First-principles data

crystal & symmetry & case & theory & remark & calculated smallest direct gap [eV] \\
\hline
C4H7BrINS2 & Cc & at 6 GPa & rVV10 & doubtful: the cell isn't fully relaxed & 2.224 \\